First-principles data

C13H11N3O in P-1, #2; r2SCAN+rVV10; effective mass of electrons 4.60 m₀
FNO3Xe in P21/c, #14; r2SCAN+rVV10; effective mass of electrons 3.40 m₀
Br4I2ReTl2 in C2/m, #12; r2SCAN+rVV10; effective mass of electrons 1.50 m₀
CaGe3S4 in Cmcm; DFT (r2SCAN); effective mass of electrons 0.25 m₀
MgPdO3 (magnesium palladium oxide) in P63/mmc, #194; hybrid DFT (HSE06); effective mass of electrons 1.36 m₀
tetragonal CHN in I4mm, #107, at 3 gigapascals; r2SCAN+D3(BJ); effective mass of electrons 1.18 m₀
MgGeSe2 in P63mc; MVS; effective mass of electrons 0.37 m₀
ordered Mg0.2Zn0.8O in Immm, #71; DFT (PBEsol); effective mass of electrons 0.21 m₀
GaO7Pr2Sb in Imma, #74; DFT (r2SCAN); effective mass of electrons 0.36 m₀
AgIn3P2Te2 in P-4m2; r2SCAN+rVV10; effective mass of electrons 0.07 m₀
GeNa8P4 in Fd-3m, #227; DFT (r2SCAN); effective mass of electrons 0.22 m₀
Ba3NbOP3 in Pnma, #62; r2SCAN+rVV10; effective mass of electrons 1.20 m₀